DFT results

Q: What does DFT-PBEsol give for rhombohedral AlIn$_4$N$_4$Sb [R3m, no. 160]?
A: The volume of the unit cell (hexagonal axes) is 511.8 Å³ and the number of formula units Z is 3.

Task: estimate the PET-OMat-S (machine-learned potential) result for monoclinic Cs$_4$S$_5$V$_2$ [Cm, no. 8].
Answer: volume of the unit cell 959.9 Å³ and number of formula units Z 2

Q: What does MACE-MPA-0+D3(BJ) (machine-learned potential) give for Y2InN3 [Immm]?
A: The cell volume V (Z = 2) is 166.2 Å³ and the volume per atom is 13.85 Å³.

Task: estimate the DFT-r2SCAN result for trigonal Hg$_8$S$_3$SeTe$_4$ [P3m1, no. 156].
Answer: conventional cell volume 498.4 Å³ and number of atoms in the cell 16

Task: estimate the DFT-r2SCAN result for Hf8Co4As3P [Cm].
Answer: unit cell volume 537.0 Å³, number of formula units Z 2 and volume per atom 16.78 Å³

Task: estimate the DFT-PBEsol result for AgAlPt3O8 [R3m].
Answer: cell volume (hexagonal axes, Z = 3) 456.8 Å³

Task: estimate the DFT-r2SCAN result for hexagonal NNaSn [P6$_3$mc, no. 186].
Answer: unit-cell volume 105.8 Å³ and number of formula units Z 2

Q: What does r2SCAN+rVV10 give for trigonal Al$_3$Co$_2$Te$_8$ [P$\bar{3}$m1, no. 164]?
A: The unit cell volume is 721.2 Å³, the number of atoms in the cell is 26 and the volume per atom is 27.74 Å³.

Q: What does PET-OMat-S (machine-learned potential) give for Sc4As3P [Pm-3m]?
A: The cell volume is 161.8 Å³, the number of formula units Z is 1 and the volume per atom is 20.22 Å³.

Q: What does DFT-r2SCAN give for trigonal Ba$_3$Ga$_3$O$_{14}$SbSi$_2$ [P321, no. 150]?
A: The unit cell volume is 325.9 Å³ and the number of formula units Z is 1.

Q: What does SevenNet-l3i5 (machine-learned potential) give for wurtzstannite Cu$_2$GeMnS$_4$?
A: The cell volume is 308.3 Å³, the number of atoms in the cell is 16 and the volume per atom is 19.27 Å³.

Q: What does DFT-PBE give for Rh2BaB2C [I4/mmm]?
A: The cell volume (12 atoms) is 166.3 Å³.